LaSeF (lanthanum fluoroselenide) (space group P-6m2), 300 K by r2SCAN → median free path of the heat carriers 27 nm, median heat-carrier speed 2.5 km/s, median heat-carrier lifetime 10 ps